Simulation summary

1. Be2SnGeAs4 [I-4, #82]: Boltzmann equation in r²SCAN off-diagonal share of the lattice thermal conductivity at 300 K from r2SCAN Boltzmann transport 0.21 %, lattice thermal conductivity anisotropy ratio κ_max/κ_min at 300 K (BTE, r2SCAN) 1.19, smallest eigenvalue of the κL tensor at 300 K (r2SCAN-BTE) 26.80 W/(m·K), r2SCAN BTE mode-averaged phonon linewidth normalized by frequency at 300 K 0.31 %, mean phonon thermal conductivity at 300 K calculated with the r2SCAN functional 30.2 W/(m·K)